First-principles data

* Na2LiScF6 in P2_1/c, no. 14: DFT-r2SCAN volume of the unit cell (Z = 2) 232.8 Å³